DFT results

With r2SCAN+rVV10, we obtain for chalcopyrite InGaAs₂ (at 600 K) a lattice thermal conductivity of 7.4 W/(m K), an isotopically pure lattice thermal conductivity of 7.4 W/(m K), a lattice thermal conductivity in 100 nm grains of 3.7 W/(m K), a lattice thermal diffusivity of 4.6 mm²/s, an isochoric heat capacity of 1.62 MJ/(m³ K) and a heat capacity weighted anharmonic linewidth percent of frequency of 1.8. Calculations on V₄Co₅P₅ (I-4) with PBEsol yield a mean electron effective mass of 0.86 m_e. With r2SCAN, we obtain for HfGa (Pbcm) a states at the Fermi level of 0.40 per eV per atom. Calculations on amorphous In40Ga32Sn28 oxide with r2SCAN+rVV10 (remark: a learned potential made the glass) yield a density of 6.296 g/cm³, a Young's modulus of 108.547 GPa, a mean coordination of the cations of 5.372, a mean bond length of 2.053 Å and a formation energy of -1.839 eV/atom. Calculations on NaScCl₄(100) (Pbcn) with r2SCAN yield a surface energy of 0.15 J/m2. With r2SCAN, we obtain for AgRuVO₆ (C2/c) a field gradient Vzz (Ag) of -8.17 ×10²¹ V/m², a field gradient's asymmetry (Ag) of 0.51, a field gradient Vzz (Ru) of 0.91 ×10²¹ V/m², a field gradient's asymmetry (Ru) of 0.80, a quadrupole coupling size (Ru) of 10.1 MHz and a highest NQR line (Ru) of 2.77 MHz. With r2SCAN+rVV10, we obtain for CrNb₂Te₂Se₄ (P1) a states at the Fermi level of 0.51 per eV per atom. Calculations on AcThPt₂ (R-3m) with r2SCAN yield an interband ε2 (0.5 eV) of 3.6, an interband ε2 (0.75 eV) of 9.0, an interband ε2 (1 eV) of 17, an interband ε2 (1.25 eV) of 29, an interband ε2 (1.5 eV) of 36 and an interband ε2 (2 eV) of 40. Calculations on Ba4Sb4Se11 (Pnnm) with r2SCAN+rVV10 yield an electrons per atom (filled shells, Ba 5p) of 6.0, a band centre from the valence band top (filled shells, Ba 5p) of -12.70 eV, an electrons per atom (filled shells, Sb 5s) of 1.8, a band centre from the valence band top (filled shells, Sb 5s) of -8.52 eV, an electrons per atom (filled shells, Sb 5p) of 2.6 and an electrons per atom (filled shells, Se 4p) of 4.8. Calculations on a-(SnO₂)₀.₈₅₇(Al₂O₃)₀.₀₉₇(In₂O₃)₀.₀₄₆ with r2SCAN+rVV10 (remark: a learned potential made the glass; this method failed its lab check; its conductivities tend to be low) yield a Allen-Feldman thermal conductivity (100 K) of 0.413 W/(m K), a Allen-Feldman thermal conductivity (150 K) of 0.560 W/(m K), a Allen-Feldman thermal conductivity (200 K) of 0.666 W/(m K), a Allen-Feldman thermal conductivity (250 K) of 0.742 W/(m K), a Allen-Feldman thermal conductivity (400 K) of 0.865 W/(m K) and a Allen-Feldman thermal conductivity (500 K) of 0.903 W/(m K). Calculations on the (01-13) surface of Li5MgPb3 (P3m1) with r2SCAN yield a surface energy of 0.49 J/m2. Calculations on Cd4STe3 (Cm) with r2SCAN yield a volume of 32.5 Å³/atom. Calculations on La₄Ir (I4₁/amd) with r2SCAN yield a density of 7.04 g/cm³, an energy above competing phases of -11 meV/atom, a cohesive energy of 5.01 eV/atom and a states at Fermi level of 0.94 per eV per atom. With r2SCAN, we obtain for La₂Ru₂CP₂ (C2/m) an interband ε2 (3 eV) of 13 and an interband ε2 (5 eV) of 8.8. With r2SCAN, we obtain for TlCrTeO6 (P-31c) a calculated band gap of 0.30 eV. Calculations on VSn₂Se₄Te₂ (C2/m) with r2SCAN+rVV10 (remark: not the ground state) yield a density of states within about 0.2 eV of the Fermi level of 0.586 states/eV per atom, a spin polarisation near the Fermi level of 35.77 % and a largest spin moment on one atom of 1.837 μB.